Task: estimate the PBEsol result for CoCu2I4 in #121.
Answer: unit cell volume 404.5 Å³, number of formula units Z 2 and volume per atom 28.89 Å³

Q: What does r²SCAN+U give for CrTl2Br4 in #64?
A: The unit cell volume is 919.8 Å³, the number of formula units Z is 4 and the volume per atom is 32.85 Å³.

Task: estimate the Stillinger-Weber (force field) result for Zn2SSe in #216.
Answer: unit cell volume 1372 Å³, number of formula units Z 16 and volume per atom 21.44 Å³

Q: What does LDA give for TiLuSi in #129?
A: The unit cell volume (Z = 2) is 110.1 Å³.

Task: estimate the r2SCAN result for HgZn3S4 in P3m1.
Answer: unit cell volume 168.3 Å³ and number of atoms in the cell 8

Task: estimate the PBE result for CsCl-type TiAu.
Answer: unit cell volume (2 atoms) 35.06 Å³

Task: estimate the r2SCAN result for AuPd5Ge in #123.
Answer: unit cell volume 111.3 Å³, number of formula units Z 1 and volume per atom 15.90 Å³

Task: estimate the PBE result for TiHfSrBaO6 in #47.
Answer: unit cell volume 135.4 Å³ and number of formula units Z 1

Task: estimate the r2SCAN result for Ni2TaB4 in #71.
Answer: unit cell volume 120.0 Å³ and number of formula units Z 2

Task: estimate the r2SCAN result for Fe3Sn in Pmmn.
Answer: unit cell volume (Z = 2) 113.4 Å³

Q: What does r2SCAN give for Sc4CuC2Bi in #187?
A: The unit cell volume is 138.9 Å³ and the number of formula units Z is 1.

Q: What does PBE give for HgCd3Se4 in #215?
A: The unit cell volume is 240.5 Å³ and the number of formula units Z is 1.